Computed values

## TlScS2 in R3m, no. 160
HSE06 results
conventional cell volume (hexagonal axes, Z = 3): 280.6 Å³

## LuPd2Sb in Fm-3m, no. 225
PBE results
conventional cell volume: 308.3 Å³
number of atoms in the cell: 16

## ZrNbZn4 in F-43m, no. 216
PBEsol results
conventional cell volume: 366.0 Å³
number of atoms in the cell: 24

## Ca2CdPBi in Cmc21
HSE06 results
conventional cell volume: 544.2 Å³
number of formula units Z: 4
volume per atom: 27.21 Å³

## Co3AgAl4 in P3m1, no. 156
r2SCAN+rVV10 results
conventional cell volume (8 atoms): 109.2 Å³

## Co6NiPd in Pm, no. 6
EAM (force field) results
conventional cell volume (8 atoms): 93.19 Å³
volume per atom: 11.65 Å³

## BaCoGa6 in P4/mmm, no. 123
SevenNet-0 (machine-learned potential) results
conventional cell volume: 157.4 Å³
number of formula units Z: 1

## B4P2AsSb in P3m1, no. 156
PET-OMat-S (machine-learned potential) results
conventional cell volume: 111.6 Å³
number of atoms in the cell: 8

## ordered CdSe0.4Te0.6 in Imm2, no. 44
r²SCAN results
conventional cell volume (20 atoms): 651.1 Å³

## NaAgZr2F11 in P-1, no. 2
r²SCAN results
conventional cell volume (15 atoms): 224.1 Å³
volume per atom: 14.94 Å³

## BaMg2Ag2 in I4/mmm
r²SCAN results
conventional cell volume: 266.1 Å³
number of atoms in the cell: 10

## ordered GeTe0.2Se0.8 in Cm, no. 8
r2SCAN+rVV10 results
conventional cell volume (20 atoms): 478.6 Å³
volume per atom: 23.93 Å³

## CaCo2F6 in P-31m
r2SCAN+U results
conventional cell volume (Z = 1): 117.7 Å³
volume per atom: 13.08 Å³

## Mn3Al4Si2 in C2, no. 5
r²SCAN results
conventional cell volume (Z = 4): 466.2 Å³

## NiCu3 in C2/m
PBEsol results
conventional cell volume (8 atoms): 88.36 Å³
volume per atom: 11.04 Å³

## Y2H2ClI3 in P3m1, no. 156
r2SCAN+D3(BJ) results
conventional cell volume (Z = 1): 198.7 Å³

## Nb2CrN3 in Immm, no. 71
PBE results
conventional cell volume (12 atoms): 122.6 Å³
volume per atom: 10.22 Å³

## trirutile Ta2CrO6 in P4_2/mnm, no. 136
PBE+U results
conventional cell volume: 217.6 Å³
number of atoms in the cell: 18

## CdAl4P4Te in R3m, no. 160
HSE06 results
conventional cell volume (hexagonal axes): 682.3 Å³
number of atoms in the cell: 30

## Ag3In in P-6m2
PBEsol results
conventional cell volume (4 atoms): 72.59 Å³

## TiNb2Mo5 in I4/mmm, no. 139
AM05 results
conventional cell volume: 251.2 Å³
number of atoms in the cell: 16
volume per atom: 15.70 Å³

## AsNS2F6 in C2/m, no. 12
HSE06+D3 results
conventional cell volume: 328.8 Å³
number of atoms in the cell: 20

## Ba2AgSbO6 in I4/m, no. 87
LDA results
conventional cell volume (20 atoms): 278.7 Å³

## ordered Sc0.5Al0.25Ga0.25N in Pm, no. 6
SevenNet-l3i5 (machine-learned potential) results
conventional cell volume (16 atoms): 204.8 Å³